Computed values

Sc<sub>2</sub>InAlN<sub>4</sub> [R-3m], -0.75% (0001) biaxial strain; DD-r2SCANH; calculated direct band gap 3.331 eV